Calculated properties

[r²SCAN] tetragonal Ca5Mg4Zn (P4/mmm, tetragonal): field gradient Vzz (Zn) = -0.19 ×10²¹ V/m², field gradient's asymmetry (Zn) = 0.00, quadrupole coupling size (Zn) = 0.562 MHz, highest NQR line (Zn) = 0.168 MHz